Calculated properties

1. BiGaO3 (Pcca): r²SCAN+D3(BJ)-ATM volume of the conventional unit cell 275.4 Å³, number of atoms in the cell 20, volume per atom 13.77 Å³